compound	symmetry	method	theoretical smallest direct gap [eV]
tetragonal CdNi2O4	I41/amd	r2SCAN+U+rVV10	0.60
hexagonal NaBaPdH3	P63/mmc	DFT-HSE06	2.76